First-principles data

crystal & space group & system & functional & remark & result \\
\hline
C$_{11}$H$_{17}$CdCl$_{2}$N$_{3}$ & No. 2 & - & r2SCAN+rVV10 & - & effective mass of electrons 15.00 mₑ \\
KNiIrCl6 & P312 & - & r2SCAN+U+rVV10 & - & nearest-neighbour Ir–Cl distance 2.35 Å; nearest-neighbour Ni–Cl distance 2.41 Å; nearest-neighbour K–Cl distance 3.07 Å \\
NH$_{4}$CsF$_{2}$ & No. 62 & S$_{\mathrm{F}}$, site 4c at 0.26 0.25 0.5, in equilibrium with the phases into which the crystal would decompose & r2SCAN with HSE06 band edges & further charges may be stable & formation energy ΔE$_{f}$ with the Fermi level at the center of the bandgap 1.98 eV \\
Mg$_{2}$Rh & No. 189 & - & r2SCAN meta-GGA & - & average Mg Bader charge 1.50 e; average Rh Bader charge -3.00 e \\
C$_{12}$H$_{10}$N$_{2}$O$_{7}$S$_{2}$Zn$_{2}$ & No. 2 & - & r2SCAN+rVV10 & - & bulk modulus 22 GPa \\
ScSeS & No. 12 & at 600 K & r2SCAN meta-GGA & - & median heat-carrier speed in the most thermally conductive direction 2.2 km/s; median heat-carrier lifetime in the most thermally conductive direction 5.0 ps \\
PdGa6Al & C2/m & - & r2SCAN meta-GGA & - & perceptual lightness L* 88; CIELAB a* 0.00; CIELAB b* -1; C*$_{ab}$ 1 \\
PbBi$_{6}$S$_{10}$ & No. 166 & - & r2SCAN+rVV10 & - & effective mass of electrons 0.27 mₑ \\